With rVV10, we obtain for a sheet of Hf₃PtS₄Te₄ (No. 10) (1-layer) a cleavage energy Ecl of 0.3 J/m2.
With r2SCAN+D3(BJ), we obtain for a sheet of GaTe (No. 166) (1-layer) a cleavage energy Ecl of 0.3 J/m2.
With PET-OMAD-S+D3(BJ) (machine-learned potential), we obtain for a sheet of In5Ga3Te2Se6 (Cm) (2 layers) a cleavage energy Ecl of 0.5 J/m2.
Calculations on a sheet of ordered PtSe₁.₈Te₀.₂ (No. 8) (1-layer) with rVV10 yield a cleavage energy Ecl of 0.5 J/m2.
Calculations on a sheet of GeSbTe (No. 52) (1-layer) with rev-vdW-DF2 yield a cleavage energy Ecl of 0.4 J/m2.
Calculations on a sheet of NbW₂Mo₂S₁₀ (No. 8) (1-layer) with rVV10 yield a cleavage energy Ecl of 0.5 J/m2.
Calculations on a sheet of H₃CdSI₃ (No. 1) (1-layer) with rVV10 yield a cleavage energy Ecl of 0.2 J/m2.
Calculations on a sheet of Bi₅SbS₂Te₇ (No. 8) (1-layer) with MACE-MPA-0+D3(BJ) (machine-learned potential) yield a cleavage energy Ecl of 0.4 J/m2.
With rVV10, we obtain for a sheet of InGa3Se4 (Cm) (1 layer) a cleavage energy Ecl of 0.3 J/m2.